DFT-r2SCAN predicts that Sn3RuSr (#107) has a cell volume V (10 atoms) of 258.9 Å³ and a volume per atom of 25.89 Å³.
DFT-r2SCAN predicts that Sn2PbBaO6 (#8) has a unit cell volume (20 atoms) of 278.4 Å³ and a volume per atom of 13.92 Å³.
PET-MAD-S 1.6 (machine-learned potential) gives HfRhPdAg (Pmmm) a unit cell volume (4 atoms) of 64.09 Å³ and a volume per atom of 16.02 Å³.
MACE-MPA-0 (machine-learned potential) predicts that SnAlSc6 (#123) has a conventional cell volume of 180.7 Å³ and a number of formula units Z of 1.